Within r2SCAN meta-GGA, Rb4HfS4 [I-42m, No. 121] is found to have a theoretical VBM–CBM gap of 2.8 eV.
Within r2SCAN meta-GGA, SrGaSi [Pmmm, No. 47] is found to have a theoretical VBM–CBM gap of 0.0 eV.
CsCl-type TlI [Pm-3m, No. 221] was studied in PBE0, where its theoretical VBM–CBM gap equals 3.0 eV. Experimentally, TlI (Cmcm) has a band gap of 2.8 eV.
Within HSE06 hybrid DFT, rhombohedral PrAlO3 (remark: doubtful) is found to have a theoretical VBM–CBM gap of 4.7 eV.
Within HISS+SOC, RhF3 [R-3c, No. 167] is found to have a theoretical VBM–CBM gap of 4.4 eV.
Within HSE06 hybrid DFT, a slab cut parallel to the (100) plane of Zr4N5 (approximately 11 Å thick, with O on the outermost N sites) is found to have a theoretical VBM–CBM gap of 0.0 eV.
Within r2SCAN+rVV10, NH4CH2NS2 [Pca2_1, No. 29] is found to have a theoretical VBM–CBM gap of 2.9 eV.
Within DFT (PBEsol), ordered Cs0.5Rb1.5K0.5Na0.5As [P3m1, No. 156] is found to have a theoretical VBM–CBM gap of 0.0 eV.
Within HLE16, NaSnBr3 [Cmc2_1, No. 36] ((010) in-plane biaxial strain of +1.5%) is found to have a theoretical VBM–CBM gap of 3.3 eV.
Within DFT-LDA, TiNbV [P4/nmm] is found to have a theoretical VBM–CBM gap of 0.0 eV.
ordered BeCdS0.5Te1.5 [Pmm2, No. 25] was studied in HSE06 hybrid DFT, where its theoretical VBM–CBM gap equals 1.9 eV.
ordered Rb0.5Li0.5DyO2 [Cmcm, No. 63] was studied in HSE06 hybrid DFT (remark: 4f levels left out), where its theoretical VBM–CBM gap equals 5.1 eV.
Within HSE06 hybrid DFT, TlAgMnBr4 [P2_1/m, No. 11] is found to have a theoretical VBM–CBM gap of 3.9 eV.
Sr2LuBiO6 [Fm-3m, No. 225] was studied in r2SCANh+SOC, where its theoretical VBM–CBM gap equals 3.5 eV.
KNa2Cu3P2 [R-3m, No. 166] was studied in HSE06 hybrid DFT, where its theoretical VBM–CBM gap equals 1.4 eV.
Within HSE06 hybrid DFT, C14H8Br2 [C2/c, No. 15] is found to have a theoretical VBM–CBM gap of 3.6 eV.
IrPdNi2Si2 [P4mm, No. 99] was studied in vdW-DF3-opt2, where its theoretical VBM–CBM gap equals 0.0 eV.
Yb3SiO [Pnma, No. 62] was studied in HSE06 hybrid DFT, where its theoretical VBM–CBM gap equals 0.0 eV.
Within r2SCAN meta-GGA, Li12PuN6 [R-3, No. 148] is found to have a theoretical VBM–CBM gap of 0.9 eV.
Within r2SCAN meta-GGA, Mg2TaO4 [Imm2] is found to have a theoretical VBM–CBM gap of 0.7 eV.
Within r2SCAN meta-GGA, La3Au2Zn3 [Cmcm] is found to have a theoretical VBM–CBM gap of 0.0 eV.
V3CS3 [P2_1/m, No. 11] was studied in HSE06 hybrid DFT, where its theoretical VBM–CBM gap equals 0.2 eV.
Within MN15, HgBiAsSe [R3m, No. 160] is found to have a theoretical VBM–CBM gap of 1.3 eV.
Within M06-HF, ordered Sn0.25Si0.75SbS [P1, No. 1] is found to have a theoretical VBM–CBM gap of 5.0 eV.